Simulation summary

| Formula | Space group | Case | Method | Remark | Result |
|---|---|---|---|---|---|
| K2Bi2O5 | P1 | - | EV93 | - | electron effective mass m* 2.22 m₀ |
| As<sub>4</sub>Ba<sub>3</sub>Cu<sub>2</sub> | No. 12 | - | r2SCAN+rVV10 | - | optical reflectivity R at 450 nm 38 %; optical reflectivity R at 550 nm 42 %; optical reflectivity R at 633 nm 40 %; optical reflectivity R at 650 nm 39 % |
| Nb3Te0.75Sb0.25 | Pm-3n | random alloy | r²SCAN | - | average niobium–tellurium nearest-neighbour (NN) separation 2.95 Å; average niobium–antimony nearest-neighbour (NN) separation 2.95 Å |
| GaO<sub>4</sub>Ta | No. 12 | - | r²SCAN | without LO-TO splitting | top zone-centre optical mode 938 1/cm |
| α-GeTe | R3m | V on Ge's site | r2SCAN+rVV10 with HSE06 band edges | - | no. of unpaired e⁻ (charge 0) 3 |
| Ge<sub>6</sub>O<sub>8</sub>Si | No. 216 | - | GGA-PBEsol | - | lowest zone-center optical phonon frequency (negative if imaginary) -123.5 1/cm; mean electronic dielectric constant ε<sub>∞</sub> 4.688; strong-absorption edge at α = 10 × 10⁴ cm⁻¹ 3.213 eV; R(589 nm) 17.57 %; n at 589 nm 2.443; extinction coefficient at 589 nm 0.000 |
| CoMgO<sub>2</sub> | No. 11 | - | PBEsol+DMFT at 600 K | - | fraction of states at the poorer edge of the gap from a single magnetic species in dynamical mean-field theory 84 % |
| tetragonal GeO<sub>2</sub> | - | Sb<sub>Ge</sub>-Vac<sub>O</sub> complex | r²SCAN | - | binding energy ((Sb<sub>Ge</sub>–Vac<sub>O</sub>)<sup>•••</sup> formed from Sb<sub>Ge</sub><sup>•</sup> + Vac<sub>O</sub><sup>••</sup>, energy released on pairing) -1.42 eV; binding energy ((Sb<sub>Ge</sub>–Vac<sub>O</sub>)<sup>•</sup> formed from Sb<sub>Ge</sub><sup>•</sup> + Vac<sub>O</sub><sup>×</sup>, energy released on pairing) 1.29 eV |
| BiSb<sub>2</sub>Sn | No. 123 | - | r2SCAN+rVV10 | - | interband contribution to ε<sub>2</sub> at 0.5 eV 174; interband contribution to ε<sub>2</sub> at 0.75 eV 73; interband contribution to ε<sub>2</sub> at 1 eV 54; interband contribution to ε<sub>2</sub> at 1.25 eV 42; interband contribution to ε<sub>2</sub> at 1.5 eV 34; interband contribution to ε<sub>2</sub> at 2 eV 13 |
| ordered Ba<sub>0.5</sub>Sr<sub>1.5</sub>Si | No. 26 | - | r²SCAN | signs depend on the cell's orientation | piezoelectric tensor component e<sub>15</sub> 0.27 C/m²; piezoelectric tensor component e<sub>24</sub> -0.07 C/m²; piezoelectric tensor component e<sub>31</sub> 0.05 C/m²; piezoelectric tensor component e<sub>32</sub> -0.20 C/m²; piezoelectric tensor component e<sub>33</sub> 0.23 C/m² |
| InO | No. 139 | under biaxial strain of +2% in the (001) plane | r²SCAN | - | lattice parameter a 4.001 Å; unit cell dimension c 9.383 Å; density 5.784 g/cm^3; mean nearest-neighbor separation 2.218 Å; shortest center-to-vertex distance in the O coordination polyhedron 2.218 Å; largest O–ligand distance in the first coordination shell 2.218 Å |
| As<sub>4</sub>Ir<sub>3</sub>PdSr<sub>2</sub> | No. 115 | - | r²SCAN | - | Fermi-level density of states g(E<sub>F</sub>) in the presence of SOC 0.41 per eV per atom |
| AgF<sub>6</sub>K<sub>2</sub>Tl | No. 14 | - | r²SCAN | - | volume 17.2 Å³/atom |
| O-Ti glass (33.3 at.% Ti, balance O) | - | Sn<sub>Ti</sub>, avg. over sites | r²SCAN | the same calculation in HSE06 failed its lab check; a learned potential made the glass | charge-state transition level (+/0) referenced to the VBM 0.32 eV; acceptor ionization energy (0/-) 2.92 eV; charge-state transition level (-/2-) referenced to the VBM 3.12 eV |
| Na4EuGe2S6 | C2 | - | r2SCAN shifted to the HSE06 gap | - | static refractive index n(0) 2.07; ε<sub>∞</sub> 4.28; n at 589 nm 2.17; long-wavelength Δn 0.113; optical anisotropy Δn (589 nm) 0.155; E<sub>onset</sub> (direct absorption, α = 1/μm) 2.59 eV |
| Cu<sub>3</sub>NbS<sub>2</sub>Te<sub>2</sub> | No. 35 | - | r²SCAN | - | Te rms displacement from equilibrium along a, ⟨u_a²⟩^(1/2), at 298 K 0.087 Å; root-mean-square displacement of tellurium atoms along b at 298 K 0.108 Å; r.m.s. amplitude of thermal vibration of Te along the c-axis at T = 298 K 0.103 Å; S rms displacement from equilibrium along a, ⟨u_a²⟩^(1/2), at 298 K 0.103 Å; root-mean-square displacement of sulfur atoms along b at 298 K 0.094 Å; r.m.s. amplitude of thermal vibration of S along the c-axis at T = 298 K 0.100 Å |